Computed values

BiIn2TaO8 (Cmmm) / r²SCAN / average frequency weighted by the Bi partial VDOS: 151 cm-1 / average frequency weighted by the In partial VDOS: 176 cm-1 / average frequency weighted by the Ta partial VDOS: 155 cm-1 / average frequency weighted by the O partial VDOS: 424 cm-1
InHf2P3O12 (R-3c, #167) / r²SCAN / average frequency weighted by the In partial VDOS: 44 cm-1 / average frequency weighted by the Hf partial VDOS: 163 cm-1 / average frequency weighted by the P partial VDOS: 658 cm-1 / average frequency weighted by the O partial VDOS: 499 cm-1
α-PbMgNa2 / r²SCAN / average frequency weighted by the Na partial VDOS: 129 cm-1 / average frequency weighted by the Mg partial VDOS: 179 cm-1 / average frequency weighted by the Pb partial VDOS: 64 cm-1
MoY6O12 (R-3, #148) / r²SCAN / average frequency weighted by the Y partial VDOS: 190 cm-1 / average frequency weighted by the Mo partial VDOS: 249 cm-1 / average frequency weighted by the O partial VDOS: 413 cm-1
C16H12MnN8 (C2/c, #15) / r2SCAN+rVV10 / average frequency weighted by the Mn partial VDOS: 172 cm-1 / average frequency weighted by the C partial VDOS: 847 cm-1 / average frequency weighted by the N partial VDOS: 606 cm-1 / average frequency weighted by the H partial VDOS: 1672 cm-1
Ba2LaTaO6 (P21/c) / r²SCAN / average frequency weighted by the Ba partial VDOS: 92 cm-1 / average frequency weighted by the La partial VDOS: 147 cm-1 / average frequency weighted by the Ta partial VDOS: 173 cm-1 / average frequency weighted by the O partial VDOS: 350 cm-1
Zr3TiN4 (R-3m) / r²SCAN / average frequency weighted by the Zr partial VDOS: 194 cm-1 / average frequency weighted by the Ti partial VDOS: 210 cm-1 / average frequency weighted by the N partial VDOS: 482 cm-1
Pd3CaBa2O6 (Fmmm, #69) / r²SCAN / average frequency weighted by the Ba partial VDOS: 85 cm-1 / average frequency weighted by the Ca partial VDOS: 246 cm-1 / average frequency weighted by the Pd partial VDOS: 201 cm-1 / average frequency weighted by the O partial VDOS: 398 cm-1